Calculated properties

MAX-phase Nb2GaC by r2SCAN meta-GGA -> density 7.69 g/cm³, energy above competing phases -16 meV/atom, cohesive energy 6.43 eV/atom, states at Fermi level 0.43 per eV per atom; vs expt.: density 7.73 g/cm³ (theoretical density from lattice parameters)
amorphous Ge32As28Se24.8Te15.2 by a learned potential -> density 4.760 g/cm³, number density 34.456 atoms/nm³, mean coordination 2.970
BaH4O2BrCl (Cm) by DFT (PBEsol) -> density 2.387 g/cm³, mean distance to the nearest neighbour 1.443 Å, lattice constant a 10.04 Å, lattice constant b 9.442 Å, lattice constant c 4.806 Å, β of the conventional cell 118.2 °
melt-quenched amorphous Te-Se-Ag (24 at.% Se and 20 at.% Ag, balance Te) by r2SCAN+rVV10 (remark: a learned potential made the glass) -> density 6.304 g/cm³, Young's modulus 26.311 GPa, mean coordination 3.390, mean bond length 2.797 Å, formation energy 0.055 eV/atom
BaRh3Ge2 (Imma) by r2SCAN meta-GGA -> density 9.00 g/cm³, energy above competing phases -29 meV/atom, cohesive energy 5.07 eV/atom, states at Fermi level 0.31 per eV per atom
ZnFe2GeN4 (I-42m) by r2SCAN meta-GGA -> density 5.62 g/cm³, energy above competing phases 43 meV/atom, cohesive energy 4.43 eV/atom
NbMnSi (Pnma) by r2SCAN meta-GGA -> density 6.89 g/cm³, energy above competing phases -72 meV/atom, cohesive energy 5.38 eV/atom, states at Fermi level 0.30 per eV per atom
AlVO4 (P2/c) by DFT (PBEsol) -> density 4.316 g/cm³, mean distance to the nearest neighbour 1.805 Å, lattice constant a 4.349 Å, lattice constant b 5.349 Å, lattice constant c 4.695 Å, β of the conventional cell 90.09 °
Y4Co9Ni4Cu4Al3 (P6/mmm) by r2SCAN meta-GGA -> density 7.04 g/cm³, cohesive energy 4.55 eV/atom, states at Fermi level 0.551 per eV per atom
AuInS2 (P-4m2) by r2SCAN meta-GGA -> density 6.472 g/cm³, mean distance to the nearest neighbour 2.502 Å, lattice constant a 4.067 Å, lattice constant c 5.831 Å, mean distance from the Au site to its 4 nearest neighbours 2.503 Å
Cd2Ge2As3P (C2) by r2SCAN+rVV10 -> density 5.37 g/cm³, energy above competing phases 2 meV/atom, cohesive energy 3.08 eV/atom
Al2Ge3Se2 (R-3m) by r2SCAN+rVV10 -> density 4.25 g/cm³, energy above competing phases 15 meV/atom, cohesive energy 4.07 eV/atom
V3As2O9 (P21) by r2SCAN+U -> density 4.18 g/cm³, energy above competing phases 40 meV/atom
Cr5O12 (P21/c) by r2SCAN+U -> density 3.16 g/cm³, energy above competing phases -8 meV/atom
Y6BeC5 (P63/mcm) by r2SCAN+rVV10 -> density 4.82 g/cm³, energy above competing phases 37 meV/atom, cohesive energy 6.11 eV/atom, states at Fermi level 0.08 per eV per atom
GeW2S6 (P-6m2) by r2SCAN+rVV10 -> density 6.07 g/cm³, energy above competing phases 203 meV/atom, cohesive energy 4.91 eV/atom, states at Fermi level 0.16 per eV per atom
Na2Li2CaP2 (R-3m) by r2SCAN meta-GGA -> density 1.970 g/cm³, mean distance to the nearest neighbour 2.729 Å, lattice constant a 4.390 Å, lattice constant c 24.53 Å, mean distance from the Ca site to its 14 nearest neighbours 3.122 Å
Ta3C (C2/m) by r2SCAN meta-GGA -> density 15.37 g/cm³, energy above competing phases 65 meV/atom, cohesive energy 8.33 eV/atom, states at Fermi level 0.46 per eV per atom
Sr2PtGa (Amm2) by r2SCAN meta-GGA -> density 6.30 g/cm³, energy above competing phases 11 meV/atom, cohesive energy 3.76 eV/atom, states at Fermi level 0.61 per eV per atom
LuNiGe (Pnma) by r2SCAN meta-GGA -> density 10.22 g/cm³, energy above competing phases -54 meV/atom, cohesive energy 5.12 eV/atom, states at Fermi level 0.45 per eV per atom
NaMnCl4 (C2/c) by r2SCAN+rVV10 -> density 2.60 g/cm³, energy above competing phases 10 meV/atom, cohesive energy 3.29 eV/atom
VCrRu2 (Fm-3m) by r2SCAN meta-GGA -> density 9.44 g/cm³, energy above competing phases 81 meV/atom, cohesive energy 5.30 eV/atom, states at Fermi level 0.93 per eV per atom
MgZn2S3 (P3m1) by r2SCAN meta-GGA -> density 3.388 g/cm³, mean distance to the nearest neighbour 2.348 Å, lattice constant a 3.868 Å, lattice constant c 9.505 Å, mean distance from the S site to its 4 nearest neighbours 2.371 Å
NaUN2 (R-3m) by r2SCAN meta-GGA -> density 7.95 g/cm³, energy above competing phases -105 meV/atom, cohesive energy 5.30 eV/atom